With r²SCAN shifted to the HSE06 gap, we obtain for Zn4MnSe4S (No. 44) a theoretical onset above band gap of 0.09 eV, an onset of direct absorption at 10 per μm of 3.80 eV, a direct absorption at 589 nm of 0.00 per μm and an efficiency of an ideal solar cell 0.5 μm thick by direct absorption of 7.6 %.
With DFT (r2SCAN), we obtain for FeZn (P4/mmm) a magnetic moment of 1.26 μB per atom.